When TiPdCuIn (F-43m) is calculated with DFT-PBEsol, the cell volume V is 246.7 Å³, the number of atoms in the cell is 16 and the volume per atom is 15.42 Å³.

We ran Tersoff (force field) on low quartz (silica) and found that its cell volume V (9 atoms) is 123.6 Å³ and its volume per atom is 13.74 Å³.

When BaPtP (P213) is calculated with r²SCAN+rVV10, the cell volume V is 279.7 Å³ and the number of formula units Z is 4.

When K3NbSe2Te2 (Fmm2) is calculated with r²SCAN+rVV10+SOC, the cell volume V is 1124 Å³ and the number of formula units Z is 4.

When Sn3SiGe (Pm) is calculated with SCAN, the cell volume V is 588.5 Å³ and the number of formula units Z is 4.

We ran DFT-r2SCAN on Mn3Co4Sn (P4/mmm) and found that its cell volume V is 99.34 Å³ and its number of formula units Z is 1.

When RaPtBr6 (R-3m) is calculated with SOGGA, the cell volume V (hexagonal axes) is 718.1 Å³ and the number of atoms in the cell is 24.

We ran PET-OMat-S (machine-learned potential) on Ag5In2 (P-1) and found that its cell volume V (7 atoms) is 135.8 Å³.

When 3R-molybdenum disulphide is calculated with r²SCAN+D4, the cell volume V (hexagonal axes, Z = 3) is 163.1 Å³.

We ran DFT-r2SCAN on U2PN5 (Cmc21) and found that its cell volume V is 392.6 Å³, its number of atoms in the cell is 32 and its volume per atom is 12.27 Å³.

We ran PET-MAD-S 1.6 (machine-learned potential) on orthorhombic cesium lead bromide and found that its cell volume V is 769.4 Å³ and its number of atoms in the cell is 20.

We ran PET-OMAD-S (machine-learned potential) on YAl3N4 (Cm) and found that its cell volume V (Z = 2) is 195.0 Å³ and its volume per atom is 12.19 Å³.

When Cd4HgZnTe6 (P3m1) is calculated with B3LYP, the cell volume V (12 atoms) is 433.9 Å³ and the volume per atom is 36.16 Å³.

We ran PET-OMat-S (machine-learned potential) on TiNb2PtCu6 (P4mm) and found that its cell volume V is 139.9 Å³, its number of formula units Z is 1 and its volume per atom is 13.99 Å³.

When NbTiCN (R3m) is calculated with PET-OMat-S (machine-learned potential), the cell volume V (hexagonal axes, Z = 3) is 127.3 Å³.

We ran DFT-r2SCAN on Li2HgO2 (Amm2) and found that its cell volume V is 528.4 Å³ and its number of formula units Z is 8.